DFT results

| formula | space group | system | method | remark | result | observed |
|---|---|---|---|---|---|---|
| rhombohedral ordered Sc0.5In0.5N | R-3m, rhombohedral | (10-10) in-plane biaxial strain of -1.2% | DFT (PBEsol) | - | volume 11.7 Å³ per atom | - |
| Mg2NCl | P3m1 | - | r2SCAN meta-GGA | - | formation energy -1.37 eV per atom | - |
| rhombohedral strontium titanium oxide | R-3, rhombohedral | - | r2SCANh | - | formation energy -3.35 eV per atom | SrTiO3 (Pm-3m): formation enthalpy = -1672.4 kJ/mol, or -3.4666 eV/atom (298 K) |
| hexagonal beryllium molybdate | P6422, hexagonal | - | r2SCAN meta-GGA | - | density 2.94 g/cm³; cohesive energy 5.83 eV/atom | - |
| tetragonal As1 Hg1 La1 O1 | P4/nmm, tetragonal | - | DFT (PBE) | - | volume 21.2 Å³ per atom | - |
| rhombohedral Cr1 O12 Sc6 | R-3, rhombohedral | - | HSE06 hybrid DFT | - | calculated least direct gap 1.98 eV | - |
| NdNiC2 | Amm2 | (111) surface | RPBE | - | adsorption energy of N by RPBE -0.65 eV | - |
| monoclinic S4 Sc2 Sr1 | P2/m, monoclinic | - | r2SCAN meta-GGA | - | formation energy -2.27 eV per atom | - |
| HfTi3N2 | Amm2 | - | PET-OMat-S (machine-learned potential) | - | lowest optical phonon at the zone centre (negative if imaginary) 62.30 cm⁻¹ | - |
| V3O2F4 | Pbcn | - | r2SCAN+rVV10 | - | volume 11.1 Å³ per atom | - |
| Ta2Pt2GaAl | Pmmn | - | HSE06 hybrid DFT | - | volume 15.7 Å³ per atom | - |
| ScAlB4 | Immm | - | r2SCAN, for the best-conducting or the mean polarisation | above a zero of ε1 at 1.89 eV that is too damped to count | energy of the lowest plasmon for the best-conducting or the mean polarisation 20.42 eV | - |